r2SCAN+rVV10 run on PbGe3TeSe3 in Pm-3m finished: unit cell volume = 199.8 Å³, number of formula units Z = 1, volume per atom = 24.98 Å³
HISS run on Pd3Cu2Ag in P-3m1 finished: unit cell volume (Z = 1) = 87.26 Å³